Calculated properties

When ScGaAl (space group Immm) is calculated with r²SCAN, the σ_abs/V for a small spherical nanoparticle in water at λ = 400–700 nm is 12 μm²/μm³ and the σ_abs/V for a small spherical nanoparticle in water at λ = 700–1350 nm is 4.7 μm²/μm³.

We ran r²SCAN on DyIr2B2 (space group Fddd) and found that its σ_abs/V for a small spherical nanoparticle in water at λ = 400–700 nm is 12 μm²/μm³ and its σ_abs/V for a small spherical nanoparticle in water at λ = 700–1350 nm is 11 μm²/μm³.

When BaPdAgGe2 (space group I-4m2) is calculated with r²SCAN, the σ_abs/V for a small spherical nanoparticle in water at λ = 400–700 nm is 24 μm²/μm³ and the σ_abs/V for a small spherical nanoparticle in water at λ = 700–1350 nm is 8.2 μm²/μm³.

When SrIn (space group I4/mmm) is calculated with r²SCAN, the σ_abs/V for a small spherical nanoparticle in water at λ = 400–700 nm is 26 μm²/μm³ and the σ_abs/V for a small spherical nanoparticle in water at λ = 700–1350 nm is 5.6 μm²/μm³.

We ran r²SCAN+rVV10 on Am3Bi (space group P63/mmc) and found that its σ_abs/V for a small spherical nanoparticle in water at λ = 400–700 nm is 16 μm²/μm³ and its σ_abs/V for a small spherical nanoparticle in water at λ = 700–1350 nm is 5.6 μm²/μm³.

When MgZr7 (space group Fm-3m) is calculated with r²SCAN, the σ_abs/V for a small spherical nanoparticle in water at λ = 400–700 nm is 16 μm²/μm³ and the σ_abs/V for a small spherical nanoparticle in water at λ = 700–1350 nm is 4.4 μm²/μm³.

We ran r²SCAN on NiRu3As8 (space group P2/m) and found that its σ_abs/V for a small spherical nanoparticle in water at λ = 400–700 nm is 6.1 μm²/μm³ and its σ_abs/V for a small spherical nanoparticle in water at λ = 700–1350 nm is 2.8 μm²/μm³.

When MgZr2Pd2 (space group P4/mbm) is calculated with r²SCAN, the σ_abs/V for a small spherical nanoparticle in water at λ = 400–700 nm is 16 μm²/μm³ and the σ_abs/V for a small spherical nanoparticle in water at λ = 700–1350 nm is 5.4 μm²/μm³.

When CaMgNi2In4 (space group Amm2) is calculated with r²SCAN, the σ_abs/V for a small spherical nanoparticle in water at λ = 400–700 nm is 15 μm²/μm³ and the σ_abs/V for a small spherical nanoparticle in water at λ = 700–1350 nm is 5.7 μm²/μm³.

When ScNbGa (space group P4/nmm) is calculated with r²SCAN, the σ_abs/V for a small spherical nanoparticle in water at λ = 400–700 nm is 16 μm²/μm³ and the σ_abs/V for a small spherical nanoparticle in water at λ = 700–1350 nm is 4.2 μm²/μm³.

When MnFe4SiB2 (space group I4/mcm) is calculated with r²SCAN, the σ_abs/V for a small spherical nanoparticle in water at λ = 400–700 nm is 17 μm²/μm³ and the σ_abs/V for a small spherical nanoparticle in water at λ = 700–1350 nm is 5.1 μm²/μm³.

We ran r²SCAN on LiRh2Be2 (space group P4/mbm) and found that its σ_abs/V for a small spherical nanoparticle in water at λ = 400–700 nm is 15 μm²/μm³ and its σ_abs/V for a small spherical nanoparticle in water at λ = 700–1350 nm is 7.0 μm²/μm³.

We ran r²SCAN on Au5Ga2Al2 (space group P-1) and found that its σ_abs/V for a small spherical nanoparticle in water at λ = 400–700 nm is 12 μm²/μm³ and its σ_abs/V for a small spherical nanoparticle in water at λ = 700–1350 nm is 3.6 μm²/μm³.

When TiVW (space group P4/nmm) is calculated with r²SCAN, the σ_abs/V for a small spherical nanoparticle in water at λ = 400–700 nm is 13 μm²/μm³ and the σ_abs/V for a small spherical nanoparticle in water at λ = 700–1350 nm is 4.3 μm²/μm³.

When Zr3Zn4Se (space group I4/mcm) is calculated with r²SCAN, the σ_abs/V for a small spherical nanoparticle in water at λ = 400–700 nm is 16 μm²/μm³ and the σ_abs/V for a small spherical nanoparticle in water at λ = 700–1350 nm is 4.5 μm²/μm³.

We ran r²SCAN on SrGa2Sn4 (space group Cmmm) and found that its σ_abs/V for a small spherical nanoparticle in water at λ = 400–700 nm is 10 μm²/μm³ and its σ_abs/V for a small spherical nanoparticle in water at λ = 700–1350 nm is 2.8 μm²/μm³.

We ran r²SCAN on Y3Ni3Zn8 (space group Immm) and found that its σ_abs/V for a small spherical nanoparticle in water at λ = 400–700 nm is 21 μm²/μm³ and its σ_abs/V for a small spherical nanoparticle in water at λ = 700–1350 nm is 4.3 μm²/μm³.

We ran r²SCAN on ZrRu2Zn (space group P4/mmm) and found that its σ_abs/V for a small spherical nanoparticle in water at λ = 400–700 nm is 11 μm²/μm³ and its σ_abs/V for a small spherical nanoparticle in water at λ = 700–1350 nm is 7.0 μm²/μm³.

When BaZn2In2 (space group I4/mmm) is calculated with r²SCAN, the σ_abs/V for a small spherical nanoparticle in water at λ = 400–700 nm is 16 μm²/μm³ and the σ_abs/V for a small spherical nanoparticle in water at λ = 700–1350 nm is 7.1 μm²/μm³.

We ran r²SCAN on CaPtZn2 (space group Pnma) and found that its σ_abs/V for a small spherical nanoparticle in water at λ = 400–700 nm is 22 μm²/μm³ and its σ_abs/V for a small spherical nanoparticle in water at λ = 700–1350 nm is 5.6 μm²/μm³.

We ran r²SCAN on Fe5Ir (space group Cmmm) and found that its σ_abs/V for a small spherical nanoparticle in water at λ = 400–700 nm is 14 μm²/μm³ and its σ_abs/V for a small spherical nanoparticle in water at λ = 700–1350 nm is 5.1 μm²/μm³.

We ran r²SCAN on C11b HfPd2 and found that its σ_abs/V for a small spherical nanoparticle in water at λ = 400–700 nm is 12 μm²/μm³ and its σ_abs/V for a small spherical nanoparticle in water at λ = 700–1350 nm is 9.0 μm²/μm³.

When Sr2Pt (space group Fm-3m) is calculated with r²SCAN, the σ_abs/V for a small spherical nanoparticle in water at λ = 400–700 nm is 43 μm²/μm³ and the σ_abs/V for a small spherical nanoparticle in water at λ = 700–1350 nm is 5.5 μm²/μm³.

When W4Cr (space group I4/m) is calculated with r²SCAN, the σ_abs/V for a small spherical nanoparticle in water at λ = 400–700 nm is 9.9 μm²/μm³ and the σ_abs/V for a small spherical nanoparticle in water at λ = 700–1350 nm is 4.6 μm²/μm³.